Formula & Space group & Case & Functional & Remark & Result \\
\hline
rhombohedral InCuO & R-3m & - & vdW-DF-cx & doubtful: it includes the strain energy of another functional's geometry & E_form -0.37 eV atom⁻¹ \\
BaRhP & Cmce & - & r2SCAN meta-GGA & - & imaginary part of the dielectric constant due to interband transitions at 3 eV 6.0; imaginary part of the dielectric constant due to interband transitions at 5 eV 5.2 \\
orthorhombic AgGa4S7 & Pmn21 & - & r²SCAN+rVV10 & - & avg. Bader charge (Ag) 0.44 e; avg. Bader charge (Ga) 1.31 e; avg. Bader charge (S) -0.81 e \\
monoclinic ZrSnPtTe6 & Cm & - & vdW-DF-C09 & - & electronic density of states near the Fermi level (within about 0.2 eV) 0.304 states/eV per atom \\
cubic MgHfIrZn & F-43m & - & BLYP & - & theoretical Eg 0.00 eV \\
patrónite (VS4) & - & S 2p3/2 photoelectron line & HSE06 hybrid DFT & - & binding energy relative to the valence band maximum 161.43 eV \\
Sc4P3Se & Cmmm & - & r2SCAN meta-GGA & - & plasma frequency 4.0 eV; rms electron speed at EF 0.71 ×10⁶ m/s; electron–phonon coupling-weighted log-average phonon energy ħω_log 27 meV; ħω̄_2 30 meV; λ⟨ω²⟩ 160 meV²; λ-weighted median phonon energy 28 meV \\
orthorhombic K2ZnPo2 & Ibam & - & r²SCAN+rVV10 & - & energy above the ground-state hull 0.0 meV/atom; E_coh per atom 2.53 eV atom⁻¹; D_calc 5.02 g/cm^3; DFT+SOC formation energy -0.767 eV atom⁻¹ \\
Rh2InGa2 & P4/mbm & - & r2SCAN meta-GGA & - & CIELAB lightness 76; CIE 1976 a* coordinate 1; b* value 1; C* 1 \\
monoclinic MgPb2SnSe2S2 & Cm & (1+1) SL & SCAN+rVV10 & doubtful: it includes the strain energy of another functional's geometry & E_form -0.75 eV atom⁻¹ \\
trigonal AgZnAlF6 & P-31c & interstitial H (H(i)), at the defect's most favorable μ limit & r²SCAN with HSE06 band edges & - & formation energy ΔEf with the Fermi level at the center of the bandgap 1.91 eV \\
tetragonal Zr3TiRh2 & P4mm & - & r2SCAN meta-GGA & - & avg. Bader vol. (Zr) 16.8 Å3; avg. Bader vol. (Ti) 12.7 Å3; avg. Bader vol. (Rh) 22.6 Å3 \\
CoCrB & I4/mcm & random alloy & r2SCAN meta-GGA & - & volume per atom 9.0 Å3/atom \\
monoclinic YMg9Pd3 & C2/m & - & r2SCAN meta-GGA & - & avg. Bader charge (Y) 1.42 e; avg. Bader charge (Mg) 1.16 e; avg. Bader charge (Pd) -3.96 e \\
CdS & R3m & holes & r²SCAN+SOC & - & Seebeck coefficient S at T = 900 K and doping concentration 1e+18 cm⁻³ 736 uV/K; Seebeck coefficient S at T = 900 K and doping concentration 1e+19 cm⁻³ 538 uV/K; Seebeck coefficient S at T = 900 K and doping concentration 1e+20 cm⁻³ 341 uV/K; Seebeck coefficient S at T = 900 K and doping concentration 1e+21 cm⁻³ 157 uV/K \\
rhombohedral ZnMn3O7 & R-3 & - & HSE06 hybrid DFT & - & theoretical Eg 3.37 eV \\
hexagonal Ir2B3 & P63/mmc & lattice parameters set to Co2B3 values & MACE-MPA-0 (machine-learned potential) & doubtful: it relaxed to a cell whose proportions differ from the given one's by over 8% & K0 777 GPa \\
MgCd3Te4 & P-43m & Mg vacancy & r²SCAN+rVV10 with HSE06 band edges & further charges may be stable & trap level Et − Ev (-1/-2) 0.88 eV; trap depth Ec − Et (-1/-2) 1.12 eV \\
RbAuF6 & R-3m & - & r2SCAN meta-GGA & - & lowest optical phonon frequency at Γ (imaginary shown as negative) -46.55 cm-1; mean electronic dielectric constant ε∞ 2.378; n∞ (orientational average) 1.542; linear birefringence (e-ray index minus o-ray index) 0.039 \\
orthorhombic LuNiGa4 & Cmcm & - & r2SCAN meta-GGA & - & avg. Bader vol. (Lu) 15.0 Å3; avg. Bader vol. (Ni) 14.4 Å3; avg. Bader vol. (Ga) 17.1 Å3 \\
tetragonal Ru5InSi4 & P4/mmm & - & r2SCAN meta-GGA & - & K0 238 GPa \\
triclinic MnHfV2O6 & P1 & - & r²SCAN+U & - & density of states effective mass for electrons 6.1 m0; conduction-band effective DOS at 300 K 3.8e+20 cm⁻³; energy separation to the next conduction band of the same spin 0.16 eV; opposite-spin CB edge relative to the overall CB minimum 1.08 eV; effective mass of a hole (m*h) 6.0 m0; valence band DOS mass 5.2 m0 \\
orthorhombic Sn3O4 & Pbam & - & r²SCAN shifted to the HSE06 gap & - & long-wavelength refractive index 2.29; electronic contribution to the dielectric constant 5.24; refractive index at 589 nm 2.48; long-wavelength Δn 0.377; birefringence at 589 nm 0.557; E_onset (direct absorption, α = 1/μm) 2.78 eV \\
orthorhombic CrNiAl12 & Amm2 & - & r2SCAN meta-GGA & - & E_form -0.12 eV atom⁻¹ \\